orthorhombic intermetallic ZrTi2Ni [Cmcm, orthorhombic] | DFT-r2SCAN | elastic constant (C44): 29.9 GPa | elastic constant (C55): 59.5 GPa | elastic constant (C66): 79.7 GPa